| Compound | Symmetry | Method | Result |
|---|---|---|---|
| PbGe4Se3Te2 | R3m | GGA-PBEsol | unit cell volume (hexagonal axes) 743.9 Å³; number of formula units Z 3 |
| Sr2ZrTiO6 | Amm2 | GGA-PBEsol | unit cell volume 266.6 Å³; number of atoms in the cell 20 |
| CoCu3Al4 intermetallic | Cmmm | r²SCAN | unit cell volume (16 atoms) 198.9 Å³ |
| MgTiCuIn intermetallic | P4mm | LAK | unit cell volume 73.18 Å³; number of formula units Z 1 |
| PbLi2GeS4 | I-42m | LAK | unit cell volume 351.4 Å³; number of atoms in the cell 16 |
| Y4Sb2S3 | P-43m | LDA | unit cell volume (9 atoms) 285.2 Å³ |
| barium gallium aluminum selenide (BaGaAlSe4) | P4/nbm | PET-OMAD-S+D3(BJ) (machine-learned potential) | unit cell volume (14 atoms) 371.7 Å³ |
| Na2AcLuS4 | P2/m | r²SCAN | unit cell volume (8 atoms) 196.8 Å³ |